formula & space group & system & method & result \\
\hline
BaTeS3 & Pnma & (001) surface, 11.0 Å film & HSE06 hybrid DFT & surface energy γ 0.24 J/m^2 \\
Sc2SnC & P63/mmc & - & r2SCAN meta-GGA & intraband plasma frequency 4.67 eV; √⟨v_F²⟩ 5.67 ×10⁵ m/s; ρ$_0$ × λ 18.5 ×10⁻¹⁶ Ω m²; ω$_p$,min 1.43 eV; plasma frequency along the direction where it is highest 5.63 eV; ρ × λ (best axis) 13.0 ×10⁻¹⁶ Ω m² \\
Rb$_3$AgI$_2$ & I4/mmm & - & r²SCAN+rVV10 & computed smallest direct gap including spin–orbit coupling (SOC) 2.05 eV \\
LaCuO$_2$(01-12) on a GaSb(100) substrate & - & - & r²SCAN+rVV10 & work of separation 0.85 J/m^2; smallest cross-interface atomic separation 1.93 Å; potential step due to the interface dipole -1.54 eV \\